## monoclinic Tm₅S₇ (space group C2/m, monoclinic)
r2SCAN results
energy above hull: 5 meV/atom
states at Fermi level: 0.11 per eV per atom
unenhanced Sommerfeld coefficient: 3.1 mJ/(mol K²)
density: 6.81 g/cm³

## BiRhS2 (space group R-3m)
r2SCAN results
energy above hull: 47 meV/atom
cohesive energy: 3.88 eV/atom
states at Fermi level: 0.14 per eV per atom
unenhanced Sommerfeld coefficient: 1.36 mJ/(mol K²)
density: 7.15 g/cm³
formation energy with spin-orbit coupling: -0.454 eV/atom